Calculated properties

When BiI2F [Immm] is calculated with r2SCAN+rVV10, the formation energy is -1.16 eV/atom.

We ran r2SCAN on a (01-12)-oriented surface of MoB3 [R-3m] (top layer half a plane of B, then MoB2) and found that its mean in-plane tensile surface stress is 1.6 N/m.

When Y2H2O2SeS [Pm] (on the lattice of In2H2O2SeS) is calculated with r2SCAN, the mean nearest-neighbor separation is 1.615 angstrom and the average distance from the Y site to its 3 nearest neighbors is 2.302 angstrom.

We ran r2SCAN on MnCr5 [Cmmm] and found that its volume is 11.1 Å³ per atom.

We ran GW (G0W0 from r2SCAN) on Bi2Te3 [C2/m] and found that its calculated minimum direct band gap is 0.69 eV, its quasiparticle weight at the valence band maximum is 0.73 and its Z factor at the conduction band edge is 0.77. Measurements on Bi2Te3 (R-3m) find a smallest direct gap of 0.18 eV.

We ran r2SCAN on CaPdAl3 [I4mm] and found that its ω_p is 5.99 eV, its root-mean-square Fermi velocity is 8.34 ×10⁵ m/s, its product of resistivity and mean free path is 11.7 ×10⁻¹⁶ Ω m², its minimum plasma frequency is 5.94 eV, its maximum Drude plasma frequency is 6.09 eV and its ρ_0λ along the best axis is 11.4 ×10⁻¹⁶ Ω m².

We ran r2SCAN+rVV10 on C18H48Ge4Si [R3] and found that its m_e* (DOS) is 0.92 m_0, its N_c at 300 K is 2.2e+19 cm⁻³, its energy separation to the next conduction band is 0.53 eV, its valence-band hole effective mass is 14 m_0, its m_h* (DOS) is 9.0 m_0 and its valence-band effective DOS at 300 K is 6.8e+20 cm⁻³.

We ran r2SCAN on SrMgCd2O4 [Pmn21] and found that its ε_s is 8.3.

We ran r2SCAN+SOC on a neutral vacant Ag site (Va_{Ag}) (site 2 of 5) in Ag12Ga3Sn [P4/mmm] (32-atom cell, from the pure elements) (remark: doubtful: it includes the strain energy of another functional's geometry) and found that its energy of formation is 0.50 eV.

When Ba3In2(PO4)4 [P21/c] (at 600 K) is calculated with r2SCAN, the lattice thermal conductivity κ_L is 0.97 W m-1 K-1, the phonon thermal conductivity of the isotopically pure crystal is 0.97 W m-1 K-1, the polycrystalline lattice thermal conductivity (100 nm grain size) is 0.92 W m-1 K-1, the lattice thermal diffusivity is 0.38 mm²/s, the C_V/V is 2.57 MJ/(m³ K) and the heat-capacity-weighted phonon–phonon linewidth in per cent of frequency is 6.2.

When C2H6N2S [P-1] is calculated with r2SCAN+rVV10 shifted to the HSE06 gap, the refractive index extrapolated to infinite wavelength is 1.76, the electronic dielectric constant is 3.10, the refractive index at a wavelength of 589 nm is 1.80, the birefringence in the long-wavelength limit is 0.163, the refractive-index anisotropy at 589 nm is 0.180 and the Abbe number is 29.

We ran r2SCAN+rVV10 on substitutional Cd on the Zn site (Cd_{Zn}) in Ag2ZnSiO4 [Pc] (1 in 4) and found that its substitution energy E_sub is 1.04 eV.

We ran r2SCAN on a (010)-oriented surface of BeGeAsP [Cc] (top layer BeP, then GeAs) and found that its specific surface energy is 1.03 J m-2.

When C15H10BrNO2 [Cc] is calculated with r2SCAN+rVV10, the formation energy is -0.09 eV/atom.

We ran r2SCAN on MoAgCl6 [R-3] and found that its unit-cell edge length a is 6.204 angstrom, its unit-cell parameter c is 17.13 angstrom, its density ρ is 3.634 g cm⁻³, its mean nearest-neighbor separation is 2.386 angstrom, its shortest Cl nearest-neighbour distance is 2.342 angstrom and its first-shell Cl bond distance (max.) is 2.342 angstrom.

When GdCd3 [P63/mmc] is calculated with r2SCAN, the average energy of a set of vacancies is 1.10 eV.

We ran r2SCAN+rVV10 on BaAgTe2Se4 [I-42m] and found that its tellurium electric field gradient (V_zz) is -64.4 ×10²¹ V/m², its tellurium electric field gradient (EFG) asymmetry parameter is 0.00, its selenium electric field gradient (V_zz) is 40.2 ×10²¹ V/m² and its selenium electric field gradient (EFG) asymmetry parameter is 0.38.

We ran SevenNet-0+D3(BJ) (machine-learned potential) on CaZnOSe [P63mc] and found that its wavenumber of the lowest-lying optical phonon at the Brillouin zone centre (negative if imaginary) is 55.86 cm^-1.

When Ti3MnCo2 [P4/mmm] is calculated with r2SCAN, the formation energy is -0.33 eV/atom.

When Mg2RuSi [P63/mmc] is calculated with r2SCAN, the shear modulus G is 52.0 GPa, the Young's modulus is 133 GPa, the Poisson coefficient is 0.27, the density ρ is 4.38 g cm⁻³, the hydrostatic bulk modulus is 88.2 GPa and the universal anisotropy index A^U is 0.63.

When LaHfNi10 [Pmmm] is calculated with r2SCAN, the Hf quadrupolar coupling constant C_Q (absolute value) is 2004 MHz and the position of the highest-frequency peak in the hafnium NQR spectrum is 428 MHz.

We ran r2SCAN on LaRuGa4 [Pmma] and found that its resistivity × MFP, worst axis is 26.5 ×10⁻¹⁶ Ω m².

We ran r2SCAN on SrPd4Ga2 [P42/mnm] and found that its real part of the relative permittivity at 633 nm is -6.5 and its imaginary part of the dielectric constant at a wavelength of 633 nm is 18.

When Sc2Ag4In [R-3m] is calculated with r2SCAN, the imaginary dielectric function ε_2 (interband only) at 0.5 eV is 65, the imaginary dielectric function ε_2 (interband only) at 0.75 eV is 37, the imaginary dielectric function ε_2 (interband only) at 1 eV is 19, the imaginary dielectric function ε_2 (interband only) at 1.25 eV is 16, the imaginary dielectric function ε_2 (interband only) at 1.5 eV is 15 and the imaginary dielectric function ε_2 (interband only) at 2 eV is 15.